Computed values

* wurtzite-derived zinc silicon nitride: Boltzmann equation in the hybrid HSE06 share of the lattice thermal conductivity that is tunnelling between modes at 300 K by the Boltzmann equation in HSE06 0.41 %, ratio of the best direction's lattice thermal conductivity to the worst's at 300 K by the Boltzmann equation in HSE06 1.19, lattice thermal conductivity in HSE06 at 300 K in the worst direction 50.8 W/(m K), mean width of the phonons, as a share of their frequency, at 300 K by the Boltzmann equation in HSE06 0.74 %, mean lattice thermal conductivity at 300 K by the Boltzmann equation in HSE06 55.52 W/(m K)
* Al2BiP [I-42d]: Boltzmann equation in the hybrid HSE06 share of the lattice thermal conductivity that is tunnelling between modes at 300 K by the Boltzmann equation in HSE06 0.43 %, ratio of the lattice thermal conductivity in HSE06 at 300 K in the best direction to that in the worst 1.18, lattice thermal conductivity in HSE06 at 300 K in the worst direction 20.44 W/(m K), mean width of the phonons, as a share of their frequency, in HSE06 at 300 K 0.5 %, mean lattice thermal conductivity at 300 K by the Boltzmann equation in HSE06 22.93 W/(m K)
* Sm2MgPtO6 [P21/c]: Boltzmann equation in the hybrid HSE06 share of the lattice thermal conductivity that is tunnelling between modes at 300 K by the Boltzmann equation in HSE06 5.93 %, ratio of the best direction's lattice thermal conductivity to the worst's at 300 K by the Boltzmann equation in HSE06 1.10, lattice thermal conductivity in HSE06 at 300 K in the worst direction 5.27 W/(m K), mean width of the phonons, as a share of their frequency, at 300 K by the Boltzmann equation in HSE06 2.07 %, mean lattice thermal conductivity at 300 K by the Boltzmann equation in HSE06 5.57 W/(m K)
* olivine dimagnesium silicate: Boltzmann equation in the hybrid HSE06 share of the lattice thermal conductivity that is tunnelling between modes at 300 K by the Boltzmann equation in HSE06 5.71 %, ratio of the best direction's lattice thermal conductivity to the worst's at 300 K by the Boltzmann equation in HSE06 2.17, lattice thermal conductivity in its worst direction at 300 K by the Boltzmann equation in HSE06 5.60 W/(m K), mean width of the phonons, as a share of their frequency, at 300 K by the Boltzmann equation in HSE06 1.36 %, mean lattice thermal conductivity at 300 K by the Boltzmann equation in HSE06 9.48 W/(m K), mean lattice thermal conductivity in HSE06 at 300 K in grains of 20 nm 4.47 W/(m K) [experiment: thermal conductivity 3.46 W/(m K) (forsterite, ceramic)]
* MgMn2(PO4)2F2 [P-1]: Boltzmann equation in the hybrid HSE06 share of the lattice thermal conductivity that is tunnelling between modes at 300 K by the Boltzmann equation in HSE06 7.58 %, mean width of the phonons, as a share of their frequency, in HSE06 at 300 K 2.0 %
* beta-magnesium molybdate [C2/m]: Boltzmann equation in the hybrid HSE06 share of the lattice thermal conductivity that is tunnelling between modes at 300 K by the Boltzmann equation in HSE06 20.89 %, ratio of the best direction's lattice thermal conductivity to the worst's at 300 K by the Boltzmann equation in HSE06 1.24, lattice thermal conductivity in HSE06 at 300 K in the worst direction 2.12 W/(m K), mean width of the phonons, as a share of their frequency, at 300 K by the Boltzmann equation in HSE06 3.71 %, mean lattice thermal conductivity at 300 K by the Boltzmann equation in HSE06 2.36 W/(m K)
* Cd3BeS4 [I-42m]: Boltzmann equation in the hybrid HSE06 share of the lattice thermal conductivity that is tunnelling between modes at 300 K by the Boltzmann equation in HSE06 1.23 %, ratio of the lattice thermal conductivity in HSE06 at 300 K in the best direction to that in the worst 1.1, lattice thermal conductivity in HSE06 at 300 K in the worst direction 6.99 W/(m K), mean width of the phonons, as a share of their frequency, in HSE06 at 300 K 1.2 %, mean lattice thermal conductivity at 300 K by the Boltzmann equation in HSE06 7.44 W/(m K)
* La2Be2O5 (BEL) [C2/c]: Boltzmann equation in the hybrid HSE06 share of the lattice thermal conductivity that is tunnelling between modes at 300 K by the Boltzmann equation in HSE06 28.01 %, ratio of the best direction's lattice thermal conductivity to the worst's at 300 K by the Boltzmann equation in HSE06 1.12, lattice thermal conductivity in HSE06 at 300 K in the worst direction 2.13 W/(m K), mean width of the phonons, as a share of their frequency, at 300 K by the Boltzmann equation in HSE06 4.68 %, mean lattice thermal conductivity at 300 K by the Boltzmann equation in HSE06 2.27 W/(m K) [experiment: thermal conductivity 5 W/(m K) (laser rod material)]